Calculated properties

| crystal | symmetry | case | method | result |
|---|---|---|---|---|
| Bi2 Mn2 Sr1 | P-3m1 | at the lattice parameters of CaMn2Bi2 | DFT (PBEsol) | lowest optical phonon frequency at Γ (imaginary shown as negative) -28.59 cm⁻¹ |
| B4 Ir1 Y1 | I4/mmm | - | DFT (r2SCAN) | Fermi-level density of states 0.14 per eV per atom |
| Ag2Ga5 | C2/m | - | DFT (r2SCAN) | interband contribution to ε2 at 3 eV 12; interband contribution to ε2 at 5 eV 2.8 |
| TbHg(111) deposited on Ag3Sn(100) | - | - | r2SCAN+rVV10 | separation work 1.93 J m-2; shortest distance across the interface 2.86 angstrom; work function difference (TbHg minus Ag3Sn) -1.88 eV |